DFT results

[r2SCAN+rVV10] Ga2CrSbTe3 in R3m: unit cell volume (hexagonal axes, 21 atoms) = 594.1 Å³
[PBEsol] GeSi5 in P3m1: unit cell volume = 122.7 Å³, number of formula units Z = 1
[PBEsol] Al2BiSbO8 in Cmmm: unit cell volume (Z = 2) = 258.2 Å³
[HSE12s] Sc2HfZr3Zn6 in I4mm: unit cell volume = 447.5 Å³, number of atoms in the cell = 24, volume per atom = 18.65 Å³
[HSE06] Na3TaSe2S2 in Fmm2: unit cell volume = 973.0 Å³, number of atoms in the cell = 32
[r2SCAN] TmBi2O4I in P4/mmm: unit cell volume = 146.4 Å³, number of atoms in the cell = 8
[r2SCAN] CdAl4As4S in I-4: unit cell volume (20 atoms) = 463.2 Å³
[r2SCANh] LiAlSiS4 in I-4: unit cell volume (Z = 2) = 297.2 Å³, volume per atom = 21.23 Å³